First-principles data

compound	space group	system	functional	remark	result	experimental value
scheelite-type KTcO4	I41/a	N on O's site	r2SCAN with HSE06 band edges	-	0–0 transition energy for electron capture starting from charge state 0 1.37 eV; Franck–Condon relaxation energy on electron trapping by the 0 charge state 0.69 eV; mean phonon energy ħω for electron capture at q = 0 77 meV; lower limit on the Huang–Rhys factor for electron capture by a center of charge 0 9.0; photoluminescence peak energy for radiative recombination of a conduction-band electron with the defect in charge state 0 0.68 eV	-
Al1 Cu1 Se4 Sn1	Imma, No. 74	-	TPSSh	-	calculated band gap E_g 0.67 eV	Al1 Cu1 Se4 Sn1 (tetragonal): band gap 1.9 eV
Cm6HfO12	R-3, No. 148	absolute temperature 300 K	r²SCAN	-	lattice thermal conductivity along the a axis 5.5 W/m-K; lattice thermal conductivity κ_l in the b direction 5.5 W/m-K; lattice thermal conductivity along the c axis 5.7 W/m-K	-
Cu2 S5 Sr2 Zr1	C2/m, No. 12	absolute temperature 300 K	r²SCAN	-	median mean free path of heat-carrying phonons 12 nm; median speed of heat-carrying phonons 2.3 km s⁻¹; median phonon lifetime (heat-carrying modes) 5.1 ps	-
Ag2 Cd1 Ge1 S4	Pc, No. 7	-	r²SCAN	-	V/N 23.1 Å3/atom	-
Ir2Pt7	P-31m	-	SevenNet-0 (machine-learned potential)	-	second-order elastic constant C44 43.02 GPa; Voigt-Reuss-Hill Poisson ratio ν_VRH 0.413; longitudinal sound velocity v_l (polycrystalline) 3.926 km s⁻¹; isotropic aggregate V_S 1.511 km s⁻¹; Debye characteristic temperature from elastic data 204.6 K	-
Ac1 K2 Pu1 Se4	P2/m, No. 10	-	HSE06	-	calculated band gap E_g 2.29 eV	-
Cu2AgAu	Fm-3m	-	r²SCAN	-	calculated band gap E_g 0.00 eV	-
Cu1 S4 Sr1 Ta1	P2_1/m, No. 11	-	r2SCAN and r2SCAN+rVV10	has imaginary modes	ε_∞ 5.24; refractive index n 2.29; double refraction 0.392; below-gap reflectance 0.154; electronic polarizability 23.8 Å³ per formula unit; frequency of the highest polar LO mode 471 cm⁻¹	-
amorphous Ni59Ti25Nb9Zr7	-	-	r²SCAN	a learned potential made the glass; not converged	S(300 K) 2.7 μV/K	-
ordered Ge0.125Si0.875C	P-4m2, No. 115	-	PBEsol	-	lowest zone-center optical phonon frequency (negative if imaginary) 134.9 cm⁻¹	-
Ca2NiTa2O8	C2/c	-	HSE06	-	size of the largest magnetic moment inside any nickel atomic sphere 1.74 μB	-
xenon	P6_3/mmc, No. 194	pressure: 3 GPa	PET-MAD-S 1.6+D3(BJ) (machine-learned potential)	-	lowest zone-center optical phonon frequency (negative if imaginary) 40.02 cm⁻¹	-
Ge1 Ti1 V1	I4/mmm, No. 139	-	r2SCAN+SOC	-	density of electronic states g(E) within roughly 0.2 eV on either side of the Fermi level 0.521 states/eV per atom	-
Al2 Mg1 Ni3	P4/mmm, No. 123	-	r²SCAN	-	CIE L* 72; CIELAB a* 6; color parameter b* -4; C* 7	-
Ca2Pb	Pnma	-	r²SCAN	-	frequency of the strongest IR mode 117 cm⁻¹; maximum IR mode intensity 229 km/mol; ΣI_IR 697 km/mol; frequency of the highest polar LO mode 190 cm⁻¹	-
Bi1 P2 S7 Tl1	P2_1/c, No. 14	-	r²SCAN	-	calculated minimum vertical gap between the valence and conduction bands 2.58 eV; calculated energy gap including spin-orbit interaction 1.85 eV	-
lutetium molybdate	C2/c, No. 15	-	r²SCAN	-	frequency of the highest polar LO mode 959 cm⁻¹	-
Ca1 Rh2 Sn1	Fm-3m, No. 225	-	r²SCAN	-	bulk modulus B_0 131 GPa	-
C28H22Cl2CuN6O2S2	P-1, No. 2	-	r2SCAN+rVV10	-	valence band effective density of states N_v at room temperature 2.1e+20 cm⁻³; VB1–VB2 splitting in the spin channel of the VBM 0.47 eV; energy spacing ΔE between the α- and β-spin valence-band tops 0.53 eV	-
Mn3Al2Si3	P-1	-	r²SCAN	-	largest phonon frequency in the Brillouin zone 498 cm⁻¹; arithmetic mean of the phonon frequencies 273 cm⁻¹; θ_D (from mean phonon frequency) 523 K; width of the widest forbidden frequency range between phonon bands 0 cm⁻¹; vibrational energy at 0 K 50.7 meV/atom; specific heat at constant volume at 298 K 0.564 J/(g K)	-
Cr4 O9 V2	P-3c1, No. 165	-	r2SCAN+U shifted to the HSE06 gap	-	static refractive index n(0) 2.29; ε_∞ 5.26; index of refraction at 589 nm 2.39; birefringence Δn at long wavelengths 0.016; optical anisotropy Δn (589 nm) 0.024; V_d 16	-
In1 P2 Rb3	P-1, No. 2	-	HSE06	-	calculated band gap E_g 1.15 eV	-
Ag3MnO4	C2/c	-	r2SCAN+U	-	average spin moment per Mn atom including induced moments 2 μB	-